Crystal, Method, Result
C2/m SrBi2O4(100) on Fm-3m MgS(100), r²SCAN+rVV10 with HSE06 band edges, VBM of SrBi2O4 relative to MgS -0.624 eV; CBM of SrBi2O4 relative to MgS -0.925 eV
strontium zirconate (001) (Pnma) on indium arsenide (110) (F-43m), r²SCAN+rVV10 with HSE06 band edges, VBM of SrZrO3 relative to InAs -3.57 eV; CBM of SrZrO3 relative to InAs 1.44 eV
zinc sulfide (100) (F-43m) on rubidium germanium iodide (100) (Pm-3m), r²SCAN+rVV10 with HSE06 band edges, VBM of ZnS relative to RbGeI3 -2.76 eV; CBM of ZnS relative to RbGeI3 0.28 eV
strontium oxide (100) (Fm-3m) on tellurium dioxide (100) (P4_12_12), r²SCAN+rVV10 with HSE06 band edges, VBM of SrO relative to TeO2 0.172 eV; CBM of SrO relative to TeO2 0.821 eV